First-principles data

When a vacancy on the Zn sublattice (V(Zn)) in ZnInAsTe [R3m] is calculated with r2SCAN+rVV10 with HSE06 band edges, the trap level Et − Ev (0/-) is 0.04 eV, the trap depth Ec − Et (0/-) is 0.98 eV, the trap level Et − Ev (-/2-) is 0.14 eV and the trap depth Ec − Et (-/2-) is 0.87 eV.
We ran DD-RSH-CAM on Ba replacing In (Ba(In)) in bixbyite In2O3 (at (0, 0, 0), Wyckoff 8a) (remark: further charges may be stable) and found that its trap level Et − Ev (2+/+) is 1.44 eV, its trap depth Ec − Et (2+/+) is 2.26 eV, its trap level Et − Ev (+/0) is 1.67 eV, its trap depth Ec − Et (+/0) is 2.03 eV, its trap level Et − Ev (0/-) is 1.81 eV and its trap depth Ec − Et (0/-) is 1.88 eV.
We ran r2SCAN+rVV10 with HSE06 band edges on Se vacancy in Mg3ZnSe4 [P-43m] (remark: further charges may be stable) and found that its trap level Et − Ev (2+/0) is 1.77 eV, its trap depth Ec − Et (2+/0) is 1.48 eV, its trap level Et − Ev (0/-) is 3.17 eV and its trap depth Ec − Et (0/-) is 0.07 eV.
When Nb replacing C (Nb(C)) in 4H-SiC (at (0, 0, 0.19), Wyckoff 2a) is calculated with r2SCAN with HSE06 band edges, the trap level Et − Ev (2+/+) is 1.53 eV, the trap depth Ec − Et (2+/+) is 1.61 eV, the trap level Et − Ev (+/0) is 2.31 eV and the trap depth Ec − Et (+/0) is 0.83 eV.
We ran r2SCAN with HSE06 band edges on S replacing N (S(N)) in BaSi2O2N2 [Pbcn] and found that its trap level Et − Ev (+/0) is 4.40 eV and its trap depth Ec − Et (+/0) is 0.03 eV.
When the H interstitial (H(i)) in IrPS [P2_13] is calculated with r2SCAN with HSE06 band edges, the trap level Et − Ev (+/-) is 1.85 eV and the trap depth Ec − Et (+/-) is 0.86 eV.
When Be replacing B (Be(B)) in Tb3WO6(BO3) [P6_3] is calculated with r2SCAN with HSE06 band edges (remark: 4f levels left out), the trap level Et − Ev (0/-) is 1.25 eV and the trap depth Ec − Et (0/-) is 3.61 eV.
When Se vacancy in BaAgScSe3 [P21/m] (site 2e at 0.73 0.25 0.95) is calculated with DD-RSH-CAM (remark: further charges may be stable), the trap level Et − Ev (2+/0) is 0.59 eV and the trap depth Ec − Et (2+/0) is 1.16 eV.